{"formula": "F6MnZn", "sg": "P-31c", "xc": "r2SCAN+U", "calculated rate of change of the minimum vertical gap with the natural logarithm of volume [eV]": -2.05, "volume scaling exponent of the magnetic moment": 0.05, "K [GPa]": 47.6}